First-principles data

## IrBiCa$_{2}$O$_{8}$ in Cmmm, CB electrons
HSE06 + spin-orbit coupling results
remark: The electrons are so heavy that they may hop rather than move in bands, which the calculation assumes
300 K Seebeck coefficient when doped to 1e+18 carriers per cubic centimeter: -771 μV K⁻¹
300 K Seebeck coefficient when doped to 1e+19 carriers per cubic centimeter: -573 μV K⁻¹
300 K Seebeck coefficient when doped to 1e+20 carriers per cubic centimeter: -375 μV K⁻¹
300 K Seebeck coefficient when doped to 1e+21 carriers per cubic centimeter: -177 μV K⁻¹

## Zn$_{3}$Ru in Pm$\bar{3}$m
r2SCAN meta-GGA results
formation energy: -0.17 eV/atom